Computed values

crystal & space group & system & theory & volume [Å³ per atom] \\
\hline
As₆GaIn₇P₂ & Pmm2, #25 & biaxially strained by -1% in the (001) plane & r2SCAN & 26.8 \\
AsGa₂In₂Sb₃ & C2, #5 & - & PBEsol & 29.8 \\